DFT results

- BaSrMgZn in F$\bar{4}$3m: r2SCAN DOS at the Fermi level 0.80 per eV per atom